First-principles data

Task: estimate the r²SCAN result for CoCrFe2P2 in Pmc21.
Answer: highest spin moment in any atom-centred sphere 2.75 μB and relative energy of the lowest-lying non-altermagnetic spin structure (lowest altermagnet taken as zero) -18 meV per magnetic atom

Task: estimate the PBEsol+SOC result for NbAg2 in P6/mmm (+3.38% shear strain between [0001] and [1-100]).
Answer: mean density of states in a window of roughly ±0.2 eV centred on EF 0.330 states/eV per atom and ⟨vF⟩ 4.776 10⁵ m/s

Q: What does PET-OMAD-S (machine-learned potential) give for ZrNbRe2 in P4/mmm?
A: The lowest zone-centre optic mode frequency (negative when imaginary) is 121.2 cm⁻¹.

Q: What does LDA give for AuMg3Pd2Sc3(10-10) surface in P-62m (thickness t = 18.7 Å)?
A: The mean density of states in a window of roughly ±0.2 eV centred on EF is 0.877 states/eV per atom.

Q: What does r2SCAN+rVV10 give for In2SeTe2 in Cc?
A: The formation energy from the elements is -0.49 eV per atom.

Q: What does r2SCAN+rVV10 shifted to the HSE06 gap give for Ag6Br5F in P3m1?
A: The static refractive index n(0) is 2.06, the ε∞ is 4.24, the refractive index at a wavelength of 589 nm is 2.18, the birefringence Δn at long wavelengths is 0.125, the birefringence Δn at 589 nm is 0.212 and the energy at which direct absorption first reaches 1 per micrometre is 2.30 eV.

Task: estimate the r²SCAN result for MnRu3Si4 in R3.
Answer: formation energy from the elements -0.59 eV per atom

Q: What does r²SCAN give for Hf6MnGe2 in P-62m?
A: The magnetization M is 0.29 μB/atom.

Task: estimate the r²SCAN result for Cr2FeMn in F-43m.
Answer: density of electronic states at εF 0.74 per eV per atom

Q: What does r2SCAN shifted to the HSE06 gap give for Cs4O17Pu3Si4 in C2/m?
A: The static refractive index n(0) is 2.23, the ε∞ is 4.95, the refractive index at a wavelength of 589 nm is 1.62, the birefringence Δn at long wavelengths is 1.096, the birefringence Δn at 589 nm is 0.698 and the energy at which direct absorption first reaches 1 per micrometre is 1.23 eV.

Task: estimate the r²SCAN result for CsS8Y5 in C2/m ((001)-plane biaxial strain: -2.4%).
Answer: unit-cell edge length a 19.90 Å, b-axis lattice constant 3.904 Å, cell length c 9.883 Å, crystal density 3.713 g/cm3, nearest-neighbor distance averaged over all atoms 2.736 Å and smallest first-neighbour distance of cesium 3.703 Å

Task: estimate the a learned potential, harmonic, on a structure that the potential relaxed and DFT didn't result for Ag3BeCdIn3Te8 in P-4.
Answer: lowest Γ-point optical phonon frequency from a machine-learned potential (negative if imaginary) 26 cm⁻¹, MLIP highest zone-center phonon frequency without the non-analytical correction 436 cm⁻¹, lowest phonon frequency at cell-doubling wavevectors from a machine-learning potential (negative if imaginary) 22 cm⁻¹, frequency of the most unstable phonon mode with a machine-learned interatomic potential (negative, or 0 if all modes are stable) 0 cm⁻¹, highest phonon wavenumber calculated with a machine-learning force field 442 cm⁻¹ and mean phonon frequency ⟨ω⟩ (MLIP) 125 cm⁻¹

Task: estimate the r2SCAN+rVV10 with HSE06 band edges result for a Li_Cd center in ordered Hg0.25Cd0.75Cl2 in R-3m (remark: further charges may be stable).
Answer: FWHM at 300 K of the luminescence from electron capture by a centre of charge 0 0.71 eV

Q: What does r2SCAN+U shifted to the HSE06 gap give for NiO4VZn in Imma?
A: The calculated absorption onset energy minus bandgap is 0.14 eV, the energy at which direct absorption first reaches 10 per micrometre is 3.18 eV, the direct contribution to the absorption coefficient at 589 nm is 0.00 per μm and the ideal solar cell efficiency for a 0.5 μm thick absorber with direct absorption only is 7.1 %.

Task: estimate the HSE06 result for F on O's site next to La on Hf's site in monoclinic HfO2 in P21/c (remark: the host may rearrange around F_O–La_Hf(+2)).
Answer: net spin moment at charge +2 2 μB

Task: estimate the r²SCAN result for Ca2LaNaO4 in P2/m.
Answer: atomic volume 14.7 Å3/atom